Simulation summary

BaLaTi₂O₅ (P4/mmm) by r2SCAN+U → volume of the conventional unit cell 122.5 Å³, number of formula units Z 1